Computed values

Compound  Symmetry  Case  Functional  Remark  Result
Ga1 La3 Zn2  P4/mmm  -  r²SCAN  -  La 5d projected DOS at the Fermi level (states/eV per La atom) 1.22; La 4f projected DOS at the Fermi level (states/eV per La atom) 0.15; Zn 3d projected DOS at the Fermi level (states/eV per Zn atom) 0.017; Ga 4s projected DOS at the Fermi level (states/eV per Ga atom) 0.044; Ga 4p projected DOS at the Fermi level (states/eV per Ga atom) 0.66
Co1 Mn1 O4  I4_1md  -  r²SCAN  -  enthalpy of formation -1.53 eV per atom
ScAlN2  Pmc21  interstitial N  HSE06  -  trap level Et − Ev (−1/−3) 3.69 eV; trap depth Ec − Et (−1/−3) 0.53 eV
Cs2SrV3F12  C2/m  -  r2SCAN+U  -  effective density of states in the valence band at 300 K 4.7e+20 cm⁻³; separation of the two highest valence bands in the VBM spin channel 0.07 eV
Sc8CP3S4  R-3m  -  r²SCAN  -  ρλ product along the least favorable axis 19.9 ×10⁻¹⁶ Ω m²
Hf1 O9 Pb3 Ti2  P4mm  -  LDA  doubtful: it includes the strain energy of another functional's geometry  enthalpy of formation -2.73 eV per atom
C1 Ge1 Hf1 Zr1  P-6m2  -  r²SCAN  -  interband ε2 at 3 eV 13; interband ε2 at 5 eV 8.8
KNaIn2As2  Cm  1 + 1 superlattice  SevenNet-0 (machine-learned potential)  -  Voigt–Reuss–Hill shear modulus 7.11 GPa; Young's modulus (Voigt–Reuss–Hill average) 18.66 GPa; largest normal-mode wavenumber at the simulation cell's Brillouin-zone center 168.3 cm⁻¹; ν_VRH 0.313; vL (polycrystal) 2.562 km/s; aggregate shear-wave velocity VS 1.336 km/s
Cu3 Ni1  Pm-3m  keeping the PtCu3 lattice  LDA  -  density of states N(E) averaged over approximately EF ± 0.2 eV 0.650 states/eV per atom; ⟨vF⟩ 4.076 10⁵ m/s; largest local magnetic moment (spin contribution) 0.000 μ_B
uzonite (tetraarsenic pentasulfide)  -  -  r2SCAN+rVV10  -  modulus of rigidity 9 GPa; elastic modulus (E) 21 GPa
ordered HfPtSe3.5Te0.5  P3m1  -  rVV10  -  atomic volume 24.7 Å3/atom
Sc4PtTe  Pnma  element: Sc  r2SCAN, initial state alone  -  mean initial-state Sc 2p3/2 core-level binding energy 398.65 eV; range of initial-state Sc 2p3/2 binding energies across sites 0.64 eV
bixbyite yttria  -  migration of the Al interstitial, charge state +3  HSE06  this method missed its lab check  activation energy for 3D migration 2.02 eV
P1 Pt1 Y1  P-6m2  -  PBEsol + spin-orbit coupling  -  square root of the mean-square Fermi velocity 0.57 ×10⁶ m/s; electron–phonon coupling-weighted log-average phonon energy ħω_log 13 meV; root-mean-square phonon energy ħω_2 weighted by electron–phonon coupling 19 meV; λ⟨(ħω)²⟩ 160 meV²; median phonon energy weighted by α²F(ω)/ω 15 meV; highest phonon energy ħω_max 47 meV
Ba1 K1 Nb2 O6  Fm-3m  (110) facet  r²SCAN  -  work function 3.33 eV
ScNiRuP2  I-4m2  -  r²SCAN  -  optical reflectivity R at 450 nm 49 %; optical reflectivity R at 550 nm 48 %; optical reflectivity R at 633 nm 52 %; optical reflectivity R at 650 nm 53 %
Al2 B2 Cr1 Mo1  Amm2  -  r²SCAN  -  calculated energy band gap 0.00 eV
BaMnCuAs2  I-4m2  -  r²SCAN  -  calculated energy band gap 0.00 eV
S1 Ti3  Cmcm  -  PBEsol+DMFT  -  long-time d-shell moment in the paramagnet (maximum over sites) 0.178 μ_B; maximum equal-time d-shell moment 1.651 μ_B; mass enhancement factor 1.207
Si31N43H26 glass (density 2.112 g/cm³)  -  -  r2SCAN+rVV10  a learned potential made the glass  minimum thermal conductivity κ_min at 300 K from the Cahill model 1.4 W/(m·K); Cahill-Pohl minimum thermal conductivity at high temperature 1.7 W/(m·K); longitudinal speed of sound 7.39 km/s; transverse speed of sound 4.39 km/s
Br4 I2 K2 Nb1  C2/m  -  r2SCAN+rVV10  -  modulus of the niobium nuclear quadrupole coupling e²Qq/h 79.1 MHz; highest nuclear quadrupole resonance frequency of niobium 13.1 MHz; I-site Vzz 24.7 ×10²¹ V/m²; electric field gradient asymmetry η at the iodine nucleus 0.28; modulus of the iodine nuclear quadrupole coupling e²Qq/h 411 MHz; highest nuclear quadrupole resonance frequency of iodine 122 MHz
Sn1 Ta1 V1  Cmcm  -  r²SCAN  -  Fermi-level DOS including spin-orbit effects 0.57 per eV per atom
K3ScSi2O7  P63/mmc  holes  HSE06 + spin-orbit coupling  -  thermopower S with 1e+18 carriers/cm³ at 600 K 694 μV/K; thermopower S with 1e+19 carriers/cm³ at 600 K 496 μV/K; thermopower S with 1e+20 carriers/cm³ at 600 K 299 μV/K; thermopower S with 1e+21 carriers/cm³ at 600 K 127 μV/K
C15H13F  Cc  self-trapped hole (STH)  r2SCAN+rVV10  -  polaron binding energy 0.14 eV; level position above the VBM 0.32 eV; distortion energy E_dist 0.18 eV
diamond cubic Si  Fd-3m  Se on Si's site next to interstitial Si  r²SCAN  Se_Si–Si_i(0) has rearranged away from the named sites  binding energy (Se_Si⁰ + Si_i⁰ -> (Se_Si–Si_i)⁰, positive = bound) 2.92 eV
Ir1 Ni3 Y4  I4/mmm  -  mBEEF  -  density of states N(E) averaged over approximately EF ± 0.4 eV 0.606 states/eV per atom
In7 P6 Sb1  R3m  +4.5% [1-100]/[11-20] shear strain  GGA-PBEsol  -  lowest q = 0 optical phonon frequency ν_opt (minus sign if imaginary) 23.84 cm⁻¹
ordered In2S1.5Se1.5  Cm  P_Se center (site 2 of 3), 1 out of 9  r2SCAN+D3(BJ)  -  total magnetic moment per cell 1 μ_B; largest local magnetic moment (spin contribution) 0.523 μ_B
Al2BiAs  I-42d  holes  r2SCAN + spin-orbit coupling  The undoped crystal's own electrons and holes change the coefficient by 10 μV/K or more up to 10¹⁸ per cm³ at 900 K, and the second set's often at heavier doping and lower temperature too. Those values hang on the gap, and on giving electrons and holes the same relaxation time. r2SCAN usually makes a gap too narrow. HSE06 gives these bands a gap of 1.08 eV  thermopower S with 1e+18 carriers/cm³ at 900 K 556 μV/K; thermopower S with 1e+19 carriers/cm³ at 900 K 419 μV/K; thermopower S with 1e+20 carriers/cm³ at 900 K 234 μV/K; thermopower S with 1e+21 carriers/cm³ at 900 K 93 μV/K
KBiO2  C2/c  at 300 K  r²SCAN  -  intragranular κ_lat along the a axis (grain size 100 nm) 1.6 W/(m·K); grain-interior phonon thermal conductivity parallel to b at 100 nm grain size 0.89 W/(m·K); c-axis lattice thermal conductivity of a single 100 nm grain 1.6 W/(m·K)
C2 Li1 S2  C2/m  -  r²SCAN  -  lowest q = 0 optical phonon frequency ν_opt (minus sign if imaginary) 53.36 cm⁻¹; average ε∞ 4.843; directionally averaged long-wavelength refractive index 2.201
Lu3O4  C2/c  -  r²SCAN  -  calculated smallest direct gap 0.58 eV